Simulation summary

## Bi2Cl9Cs2K in P321
r2SCAN+rVV10 results
mean Bader basin volume (Cs): 38.9 Å³
mean Bader basin volume (K): 25.1 Å³
mean Bader basin volume (Bi): 20.2 Å³
mean Bader basin volume (Cl): 34.7 Å³

## P4Ti7 in C2/m
r2SCAN meta-GGA results
mean Bader basin volume (Ti): 11.2 Å³
mean Bader basin volume (P): 21.1 Å³

## GaSr2Zn in P21/m
r2SCAN meta-GGA results
mean Bader basin volume (Sr): 24.0 Å³
mean Bader basin volume (Zn): 35.1 Å³
mean Bader basin volume (Ga): 41.1 Å³

## InPt6W in P4/mmm
r2SCAN meta-GGA results
mean Bader basin volume (W): 12.5 Å³
mean Bader basin volume (Pt): 16.7 Å³
mean Bader basin volume (In): 13.3 Å³